At the r2SCAN level, the F 1s core level of CaTiF6 (space group Fm-3m) (reference: LiF, in space group 225) shows a BE shift of -0.38 eV, a core-level binding energy shift due to initial-state effects of 0.38 eV and a final-state contribution to the core-level shift of -0.76 eV.